First-principles data

According to r²SCAN, LiNiF4 (space group P21/c, #14) has a unit cell volume (Z = 2) of 120.8 Å³.
At the r2SCAN+rVV10 level, Nb2NSe2 (space group R-3m, #166) shows a conventional cell volume (hexagonal axes, Z = 3) of 253.4 Å³.
According to PBE0, Cu2TlAlS4 (space group I-42m) has a cell volume of 325.5 Å³ and a number of formula units Z of 2.
At the MACE-MPA-0 (machine-learned potential) level, Tl3TaS4 (space group I-43m) shows a unit cell volume (16 atoms) of 467.4 Å³ and a volume per atom of 29.22 Å³.
At the BEEF-vdW level, hexagonal CrSi2 shows a volume of the conventional unit cell (Z = 3) of 106.3 Å³ and a volume per atom of 11.81 Å³.
At the r2SCAN+rVV10 level, NiTi2Te5 (space group P-3m1) shows a cell volume of 397.8 Å³, a number of atoms in the cell of 16 and a volume per atom of 24.86 Å³.
At the r2SCAN+rVV10 level, Hg3O2(BF4)I2 (space group P21/c, #14) shows a cell volume V of 935.5 Å³ and a number of formula units Z of 4.
According to vdW-DF3-opt2, PbHg4Se5 (space group I-4m2) has a unit cell volume (20 atoms) of 633.8 Å³ and a volume per atom of 31.69 Å³.
At the B3LYP level, Ca2Ge (space group Pnma, #62) shows a cell volume V of 344.0 Å³ and a number of formula units Z of 4.
At the r2SCAN+rVV10 level, TaZn3 (space group Pm-3m, #221) shows a volume of the conventional unit cell (Z = 1) of 58.16 Å³.
According to r²SCAN, MgGeAs2 (space group I-42d) has a unit-cell volume of 394.3 Å³ and a number of formula units Z of 4.
At the r2SCAN+D3(BJ)-ATM level, BaSrZrTaO6 (space group I-4m2, #119) shows a cell volume V (20 atoms) of 278.1 Å³.
According to r2SCAN+rVV10, P4S3 (space group Pnma, #62) has a volume of the conventional unit cell (28 atoms) of 681.0 Å³.
At the r²SCAN level, LiCoAl2 (space group Fm-3m, #225) shows a conventional cell volume (Z = 4) of 196.4 Å³.
At the r²SCAN level, BaY2TiO6 (space group R3, #146) shows a unit cell volume (hexagonal axes) of 3283 Å³ and a number of formula units Z of 24.
According to r²SCAN, LaNi2Al5 (space group Immm, #71) has a unit cell volume (Z = 2) of 271.8 Å³.
At the r2SCAN+rVV10 level, Ag3(NO3)Se (space group P213, #198) shows a volume of the conventional unit cell of 509.8 Å³ and a number of atoms in the cell of 32.
According to r²SCAN, Cs2SnP2 (space group Ibam) has a unit cell volume (20 atoms) of 755.0 Å³.
At the SevenNet-l3i5 (machine-learned potential) level, TiMnB (space group Fmmm) shows a unit cell volume (24 atoms) of 241.4 Å³.
According to r²SCAN, BiCm3Ru4O14 (space group C2, #5) has a unit cell volume (44 atoms) of 553.1 Å³.
According to LDA, SiTe (space group P63mc, #186) has a cell volume V of 116.5 Å³ and a number of formula units Z of 2.
At the GGA-PBEsol level, ZrTiPd (space group P4/nmm, #129) shows a cell volume V of 104.9 Å³ and a number of atoms in the cell of 6.
According to r2SCAN+rVV10, Pb3S (space group P4/nmm, #129) has a unit cell volume of 1370 Å³ and a number of atoms in the cell of 48.
At the MACE-MPA-0 (machine-learned potential) level, RuRh2In (space group Fm-3m) shows a cell volume (Z = 4) of 254.0 Å³.
According to r²SCAN, AgI (space group Fm-3m) has a unit cell volume (8 atoms) of 229.5 Å³.
According to r²SCAN, TlBi2GaO6 (space group R3, #146) has a cell volume V (hexagonal axes, 30 atoms) of 416.7 Å³.
According to PET-MAD-S 1.6 (machine-learned potential), wurtzite HgTe has a cell volume of 142.4 Å³ and a number of formula units Z of 2.
At the HSE06+D3 level, Ti3PtS8 (space group R-3m, #166) shows a unit-cell volume (hexagonal axes, 36 atoms) of 712.2 Å³ and a volume per atom of 19.78 Å³.
According to PBE+U, Ni2Mo3O8 (space group P63mc, #186) has a volume of the unit cell (26 atoms) of 294.3 Å³.
At the PBE+D3(BJ) level, Ga2BSb3 (space group P3m1, #156) shows a unit cell volume (6 atoms) of 152.2 Å³ and a volume per atom of 25.36 Å³.
At the r2SCAN+D3(BJ) level, Ta2HfSnSe8 (space group C2/m) shows a unit cell volume (24 atoms) of 592.4 Å³.
According to GGA-PBEsol, ScTi5W2Zn4 (space group I4/mmm, #139) has a conventional cell volume (Z = 2) of 377.4 Å³.